compound & space group & theory & result \\
\hline
Ti5GaAl4 & P4/mmm & PBEsol & volume of the conventional unit cell 156.5 Å³; number of formula units Z 1 \\
CoIn$_7$V$_8$O$_{28}$ & P1 & r2SCAN+U & volume of the conventional unit cell (Z = 1) 586.1 Å³ \\
SBr3 & Cm & vdW-DF & volume of the conventional unit cell (16 atoms) 532.4 Å³ \\
Cu2SSe & P3m1 & MACE-MPA-0 (machine-learned potential) & volume of the conventional unit cell 225.5 Å³; number of formula units Z 3 \\
TiVO4 & I-4m2 & PBE & volume of the conventional unit cell 136.2 Å³; number of formula units Z 2 \\
Na$_2$CaSbH & P4/mmm & PET-MAD-S 1.6 (machine-learned potential) & volume of the conventional unit cell 107.0 Å³; number of formula units Z 1; volume per atom 21.40 Å³ \\
CaLa$_2$Zn$_8$ & Immm & r2SCAN+rVV10 & volume of the conventional unit cell 453.0 Å³; number of atoms in the cell 22; volume per atom 20.59 Å³ \\
Rh$_2$Bi$_2$SeS & P2$_1$ & HSE06 & volume of the conventional unit cell 240.6 Å³; number of formula units Z 2 \\
CaLa$_2$S$_4$ & I$\bar{4}$2d & r2SCAN & volume of the conventional unit cell (Z = 4) 660.2 Å³; volume per atom 23.58 Å³ \\
CsRbPdH$_4$ & I$\bar{4}$m2 & r2SCAN & volume of the conventional unit cell (14 atoms) 325.0 Å³ \\
NaV$_2$O$_4$ & Cmcm & r2SCAN & volume of the conventional unit cell (28 atoms) 277.8 Å³ \\
CaV2B2O7 & R-3c & PBE+U & volume of the conventional unit cell (hexagonal axes, Z = 6) 1079 Å³; volume per atom 14.99 Å³ \\
MgSn$_4$S$_5$ & I4/m & HSE06 & volume of the conventional unit cell 476.1 Å³; number of atoms in the cell 20; volume per atom 23.81 Å³ \\
ZnNi4Ho & F-43m & r2SCAN & volume of the conventional unit cell (Z = 4) 316.6 Å³; volume per atom 13.19 Å³ \\
Be$_3$Te$_2$Br$_2$ & I$\bar{4}$2d & r2SCAN+rVV10 & volume of the conventional unit cell (112 atoms) 2648 Å³ \\
BaCaNi$_2$Si$_2$ & P4mm & PBEsol & volume of the conventional unit cell (6 atoms) 131.5 Å³; volume per atom 21.91 Å³ \\
Ba$_2$Au$_7$Sn & P$\bar{4}$m2 & r2SCAN & volume of the conventional unit cell 247.7 Å³; number of formula units Z 1 \\
half-Heusler LuPtBi & - & PET-OMat-S (machine-learned potential) & volume of the conventional unit cell (Z = 4) 295.9 Å³ \\
CO$_2$ & Fddd & PBEsol & volume of the conventional unit cell (48 atoms) 390.4 Å³ \\
Nb3TiB2Sn2 & P3m1 & HSE06 & volume of the conventional unit cell (8 atoms) 128.5 Å³ \\
spinel Ge$_3$N$_4$ & - & PBEsol & volume of the conventional unit cell 569.1 Å³; number of formula units Z 8 \\
SnGePb$_3$Si$_3$ & Cm & r2SCAN & volume of the conventional unit cell 471.3 Å³; number of formula units Z 2 \\
Sn$_3$Pb$_4$Si$_3$ & Cm & PBEsol & volume of the conventional unit cell 633.6 Å³; number of formula units Z 2 \\
Li$_2$Sn$_5$Cl$_{12}$ & C2/m & r2SCAN+rVV10 & volume of the conventional unit cell 1010 Å³; number of formula units Z 2 \\
cubic perovskite AlBiO$_3$ & - & r2SCAN & volume of the conventional unit cell (Z = 1) 53.04 Å³ \\
NaCaIrH$_6$ & P4/nmm & LDA & volume of the conventional unit cell (18 atoms) 177.9 Å³; volume per atom 9.884 Å³ \\
Co$_2$OI$_2$ & I4/mmm & r2SCAN+U+rVV10 & volume of the conventional unit cell 229.4 Å³; number of atoms in the cell 10 \\
NiYRbS3 & P21/m & r2SCAN+rVV10 & volume of the conventional unit cell (Z = 2) 308.3 Å³ \\
dhcp Al & P6$_3$/mmc & r2SCAN & volume of the conventional unit cell (4 atoms) 63.70 Å³; volume per atom 15.92 Å³ \\
ScAlBi$_2$ & R3m & PET-OMat-S (machine-learned potential) & volume of the conventional unit cell (hexagonal axes) 432.4 Å³; number of atoms in the cell 12 \\
ordered Sn$_{0.5}$Si$_{2.5}$N$_4$ & R$\bar{3}$m & PBEsol & volume of the conventional unit cell (hexagonal axes, 42 atoms) 382.2 Å³; volume per atom 9.100 Å³ \\
SrH$_2$ & Fm$\bar{3}$m & PET-MAD-S 1.6 (machine-learned potential) & volume of the conventional unit cell (Z = 4) 198.0 Å³; volume per atom 16.50 Å³ \\